DFT results

## orthorhombic zirconium tantalum nickel silicide (ZrTaNi4Si4) [Cmmm, orthorhombic]
PET-OMat-S (machine-learned potential) results
unit cell volume (20 atoms): 265.9 Å³